Calculated properties

mu-Nb6Fe7 (R-3m) by r2SCAN meta-GGA => plasma frequency 2.35 eV, rms Fermi velocity 1.96 ×10⁵ m/s, resistivity times mean free path 19.0 ×10⁻¹⁶ Ω m², lowest plasma frequency 1.48 eV, highest plasma frequency 2.68 eV, resistivity times mean free path along best axis 14.8 ×10⁻¹⁶ Ω m²